Q: What does r²SCAN+U fit to orders, mean field give for AcMoO3 (Pnma) (transition: Néel)?
A: The MFA antiferromagnetic transition temperature T_N by energy-mapping analysis is 476 K.